{"compound": "GaNb2Rh2Sb", "space_group": "I-42d", "system": "conduction-band electrons", "method": "r2SCAN + spin-orbit coupling", "remark": "The undoped crystal's own electrons and holes change the coefficient by 10 μV/K or more up to 10¹⁸ per cm³ at 600 K and up to 10¹⁹ at 900 K, and the second set's often at heavier doping and lower temperature too. Those values hang on the gap, and on giving electrons and holes the same relaxation time. HSE06 gives these bands a gap of 0.91 eV", "Seebeck coefficient at 300 K (doping 1e+18 per cm³) [μV/K]": -417, "Seebeck coefficient at 300 K (doping 1e+19 per cm³) [μV/K]": -235, "Seebeck coefficient at 300 K (doping 1e+20 per cm³) [μV/K]": -93, "Seebeck coefficient at 300 K (doping 1e+21 per cm³) [μV/K]": -23}
{"compound": "Ga2Th", "space_group": "I4_1/amd", "system": "conduction-band electrons", "method": "HSE06 + spin-orbit coupling", "Seebeck coefficient at 900 K (doping 1e+18 per cm³) [μV/K]": 2, "Seebeck coefficient at 900 K (doping 1e+19 per cm³) [μV/K]": -2, "Seebeck coefficient at 900 K (doping 1e+20 per cm³) [μV/K]": -38, "Seebeck coefficient at 900 K (doping 1e+21 per cm³) [μV/K]": -116}